Calculations on cubic BaZrO3(110)/tetragonal CuInSe2(110) with r2SCAN+rVV10 yield an interfacial work of separation of 1.02 J/m², a shortest interatomic distance across the interface of 2.06 Å and an interfacial dipole energy of -0.885 eV. With r2SCAN+rVV10, we obtain for trigonal NiTe2(0001)/rhombohedral GeSb2Te4(0001) (remark: this method failed a lab check: work of separation) an interfacial work of separation of 0.310 J/m². With r2SCAN+rVV10, we obtain for Fm-3m Pt(111) on Pm-3m YB6(111) an interfacial work of separation of 3.65 J/m², a shortest interatomic distance across the interface of 2.14 Å and a contact potential of 1.63 eV. Calculations on fluorite-type NiSi2(110)/pyrochlore La2Zr2O7(110) with r2SCAN+rVV10 (remark: this method failed a lab check: work of separation) yield an interfacial work of separation of 0.94 J/m². With r2SCAN+rVV10, we obtain for P4/mbm Ta3B2(110) on P-3m1 SnS2(0001) (remark: this method failed a lab check: work of separation) an interfacial work of separation of 4.21 J/m². With r2SCAN+rVV10, we obtain for cubic CaS(100)/cubic Rb2Se(111) an interfacial work of separation of 0.205 J/m², a shortest interatomic distance across the interface of 3.23 Å and an interfacial dipole energy of 0.876 eV. With r2SCAN+rVV10, we obtain for L21 Co2MnAl(111)/tetragonal La2O2Te(101) (remark: this method failed a lab check: work of separation) an interfacial work of separation of 1.49 J/m². Calculations on Pnnm CaCl2(010) on Pm-3m BaSnO3(100) with r2SCAN+rVV10 yield an interfacial work of separation of 1.03 J/m², a shortest interatomic distance across the interface of 2.42 Å and an interfacial dipole energy of 2.27 eV. With r2SCAN+rVV10, we obtain for tetragonal SnO2(110)/TiO2(100) (P4_2/mnm), fit 2 an interfacial work of separation of 1.52 J/m², a shortest interatomic distance across the interface of 1.77 Å and an interfacial dipole energy of -0.135 eV. With r2SCAN+rVV10, we obtain for tetragonal Cu2CdSiTe4(001)/tetragonal Bi2OS2(001) an interfacial work of separation of 0.439 J/m², a shortest interatomic distance across the interface of 2.29 Å and an interfacial dipole energy of 0.445 eV. Calculations on tetragonal ZrSiSe(001)/rhombohedral NaHoS2(10-14) with r2SCAN+rVV10 (remark: this method failed a lab check: work of separation) yield an interfacial work of separation of 0.36 J/m². With r2SCAN+rVV10, we obtain for tetragonal VNi3(112)/cubic LaPd3(111) an interfacial work of separation of 3.36 J/m², a shortest interatomic distance across the interface of 2.44 Å and a contact potential of 1.33 eV. Calculations on Chevrel-phase Mo3Te4(01-12)/fcc Cu(100), fit 3 with r2SCAN+rVV10 yield an interfacial work of separation of 0.996 J/m², a shortest interatomic distance across the interface of 2.43 Å and a contact potential of 0.545 eV. With r2SCAN+rVV10, we obtain for cubic InAs(110)/cubic Ag3PO4(110) an interfacial work of separation of 0.998 J/m², a shortest interatomic distance across the interface of 2.16 Å and an interfacial dipole energy of -0.454 eV. With r2SCAN+rVV10, we obtain for P63/mmc MoS2(0001) on I-42d CuBS2(110) an interfacial work of separation of 0.272 J/m², a shortest interatomic distance across the interface of 3.24 Å and an interfacial dipole energy of 0.139 eV. With r2SCAN+rVV10, we obtain for α-V3S(110)/cubic HfN(100) an interfacial work of separation of 3.80 J/m², a shortest interatomic distance across the interface of 2.05 Å and a contact potential of 1.34 eV.